DFT results

CsRbTeI6 (F-43m); PBEsol; unit cell volume (Z = 4): 1546 Å³